Computed values

Cs₃KTe₂ (#115) | r²SCAN+rVV10 | main component Vzz of the EFG tensor at K: 0.27 ×10²¹ V/m² | (Vxx − Vyy)/Vzz at the K site: 0.00 | magnitude of the K quadrupole coupling constant: 0.399 MHz | highest nuclear quadrupole resonance frequency of potassium: 0.199 MHz | main component Vzz of the EFG tensor at Te: 5.40 ×10²¹ V/m² | (Vxx − Vyy)/Vzz at the Te site: 0.98
Sc3AlO6 (R-3) | DFT-r2SCAN | density ρ: 3.90 g/cm³ | formation energy with respect to competing phases: -1 meV atom⁻¹ | crystal binding energy relative to isolated atoms: 6.99 eV per atom
Ba₄TiAs₄ (#137) | r²SCAN+rVV10 | electron mass m* in the basal (ab) plane: 0.81 m₀ | effective electron mass in the c direction: 0.55 m₀
ErMn₂Si₂ (#139) | DFT-r2SCAN | density ρ: 7.14 g/cm³ | formation energy with respect to competing phases: -56 meV atom⁻¹ | total density of states (TDOS) at EF: 0.37 per eV per atom
InAlP₂ (001) covered by Hf | DFT-r2SCAN | areal energy density of the interface: -1.32 J m⁻²
Cu₂(OH)₃Cl (tribasic copper chloride) (#62) | DFT-r2SCAN | ratio of bulk to shear moduli (K/G): 2.98 | longitudinal sound velocity vL: 5.29 km/s | transverse acoustic velocity: 2.55 km/s | Debye velocity: 2.86 km/s | Debye temperature: 390 K | glass limit of κ_lat: 1.2 W/m-K
film of Si₃N₄ (101̄0) [P6₃/m] on LiBr (100) [Fm3̄m] | r²SCAN+rVV10 | work of separation: 1.20 J m⁻² | closest atomic contact across the interface: 1.88 Å | interfacial dipole energy: 1.02 eV
largely disordered AuZn on top of a-ZrO₂, with 4.5 O/nm² at the interface | r²SCAN with HSE06 band edges (remark: a learned potential made the glass; doubtful) | hole Schottky barrier: 2.96 eV
GeSiS₃ (#14), Si-site P, growth conditions most conducive to defect formation | r²SCAN+rVV10 with HSE06 band edges | formation energy with the Fermi level at midgap: 1.22 eV
KLaZr₂O₆ (#123) | DD-r²SCANH | theoretical electronic band gap: 5.3 eV
CsYSe₄ (#125) | r²SCAN+rVV10 | E_hull: 0.0 meV atom⁻¹ | crystal binding energy relative to isolated atoms: 4.04 eV per atom | density ρ: 5.10 g/cm³
Ni2MnGa (I4/mmm) | PBEsol+DMFT at 600 K with a fixed double counting | magnetic-ion contribution to the states at the poorer edge of the DMFT gap (0 if there is no gap or a wide band sets it): 0.00 % | site-averaged persistent magnetic moment μ_Mn in DMFT: 3.46 μ_B